Calculated properties

formula, space group, functional, result
Li3Ir2Pd, P-6m2, DFT-r2SCAN, conventional cell volume (Z = 1) 79.92 Å³
V4Nb3, I4/mmm, PET-OMat-S (machine-learned potential), volume of the unit cell 218.5 Å³; number of formula units Z 2; volume per atom 15.61 Å³
VMn5As4, Cmc2_1, DFT-PBE, cell volume (40 atoms) 582.4 Å³
Li4Pd2AgAl, R-3m, DFT-PBEsol, cell volume (hexagonal axes) 324.3 Å³; number of formula units Z 3
K2LiBi, Cmcm, DFT-HSE06, cell volume V 601.0 Å³; number of atoms in the cell 16; volume per atom 37.56 Å³
LaNiCu2, R3m, DFT-r2SCAN, "unit cell volume (hexagonal axes, Z = 3) 215.2 Å³"
TaPbS2, P6_3/mmc, DFT (LDA), unit-cell volume (8 atoms) 166.1 Å³
Sr2MgAl7, P-4m2, OFR2, unit-cell volume 224.8 Å³; number of atoms in the cell 10